N₂OSi₂ (Cmc2₁); PBEsol, at 300 K with vibrations, on the crystal relaxed again in that; conventional cell volume: 241.4 Å³; number of atoms in the cell: 20
BiMn₂Sb (P-6m2); PBE; unit-cell volume (Z = 1): 87.27 Å³